{"formula": "SiO₂", "sg": "C2/m, #12", "xc": "r²SCAN", "modulus of rigidity [GPa]": 52, "Young's modulus E [GPa]": 133, "observed": "SiO2 (amorphous, fused silica): Young's modulus = 72 GPa (298 K); SiO2 (amorphous, silica glass): shear modulus = 31.2 GPa"}
{"formula": "HfRh₅", "sg": "Cmmm, #65", "case": "(100) biaxial strain, ε = +3%", "xc": "PBEsol", "atomic volume [Å³ per atom]": 15}
{"formula": "ZrCuSiAs(100) slab", "sg": "P4/nmm, #129", "case": "ZrCuSiAs termination above ZrCuSiAs", "xc": "r²SCAN", "γ_surf [J m-2]": 1.8}
{"formula": "cuprite (Cu₂O)", "case": "Mg replacing Cu paired with a H interstitial defect", "xc": "r²SCAN", "remark": "the host may rearrange around Mg_Cu–H_i(0); the host may rearrange around H_i(-1)", "complex binding energy (Mg_Cu (q = +1) + Hᵢ (q = -1) -> (Mg_Cu-Hᵢ) (q = 0), positive = bound) [eV]": 1.90}
{"formula": "Rb₅PuO₄", "sg": "P1̄, #2", "xc": "r2SCAN+rVV10 shifted to the HSE06 gap", "n(589 nm, E ⊥ ab)": 0.82, "refractive index along the b axis at 589 nm": 1.12, "na(589 nm)": 1.32}
{"formula": "Cs3SO4F", "sg": "P-43m", "xc": "HSE06", "atomic volume [Å³ per atom]": 24}
{"formula": "LuHBr₂", "sg": "P6₃/mmc, #194", "xc": "r2SCAN+D3(BJ)", "CBM effective mass [m_e]": 0.80}
{"formula": "TiAuAl", "sg": "F4̄3m, #216", "xc": "r²SCAN", "atomic volume [Å³ per atom]": 19}
{"formula": "SrCr(PO₄)₂", "sg": "P1̄, #2", "xc": "r2SCAN+U", "TC [K]": 4.7, "T_MFA [K]": 25, "ΘCW [K]": 25, "total magnon bandwidth W_mag [meV]": 13, "Dsw [meV Å²]": 5.2, "exchange stiffness constant [pJ/m]": 0.03}
{"formula": "BiTeO4F", "sg": "C2/m", "xc": "r²SCAN", "remark": "has imaginary modes; without LO-TO splitting", "highest optical phonon frequency at Γ [cm⁻¹]": 827}
{"formula": "YbYGe₂O₇", "sg": "C2, #5", "xc": "r²SCAN", "electric field gradient Vzz at Y [×10²¹ V/m²]": 10.2, "Y-site field-gradient asymmetry parameter": 0.69, "electric field gradient Vzz at Ge [×10²¹ V/m²]": 6.16, "Ge-site field-gradient asymmetry parameter": 0.22, "magnitude of the Ge quadrupole coupling constant [MHz]": 29.2, "highest zero-field quadrupole resonance frequency of the Ge nuclei [MHz]": 4.84}
{"formula": "alpha-CuGaO₂", "case": "native Cu interstitial, at the defect's most favorable μ limit", "xc": "r2SCAN with HSE06 band edges", "formation energy (EF = Eg/2) [eV]": 2.57}
{"formula": "K2MgNp3O12", "sg": "C2/m", "xc": "r²SCAN", "computed smallest direct band-gap energy Eg,dir [eV]": 0.64, "computed band-gap energy (incl. SOC) [eV]": 0.42}
{"formula": "Ba₂Sr₁₃", "sg": "P1̄, #2", "case": "barium–strontium anti-site defect pair, charge: 0", "xc": "r²SCAN", "swap energy ΔE_swap for two nearby atoms [eV]": -0.04}
{"formula": "Hg₇P₆Br₄", "sg": "P2₁/c, #14", "xc": "HSE06", "computed band gap Eg [eV]": 2.3}
{"formula": "MgGa2GeN4", "sg": "I-42m", "xc": "r²SCAN", "Froehlich coupling parameter of the electron polaron": 0.492, "Eb (electron polaron) [meV]": 46, "polaronic electron mass [m_e]": 0.23, "Frohlich coupling strength for holes": 1.35, "Eb (hole polaron) [meV]": 127, "effective LO phonon energy ħω_LO [meV]": 92}